DFT results

ZnBeSe2 (Cm) | r2SCAN meta-GGA (remark: without LO-TO splitting) | highest-frequency Γ mode without LO–TO splitting: 514 cm-1
Co2Si (Pnma) | r2SCAN meta-GGA | width of the spectral range with hyperbolic behavior: 0.00 eV | CIELAB chroma: 5 | L*: 79 | a* (redness/greenness): 0.00 | b*: 5 | lowest of the three principal plasma energies: 2.67 eV